First-principles data

| compound | symmetry | system | method | BSE refractive index at 589 nm |
|---|---|---|---|---|
| C4H10N4O2 | P-1 | at 1 GPa | HSE06+BSE | 1.722 |
| LiNbO3-type ZnSnO3 | R3c | - | HSE06+BSE | 2.121 |